According to DFT-r2SCAN, Li7CuCl8 (Fm-3m) has a net magnetic moment per formula unit of 0.00 μB.